[r2SCAN] Pd2PTe3 (P-3m1) (remark: without LO-TO splitting): ω_max(Γ) = 245 cm⁻¹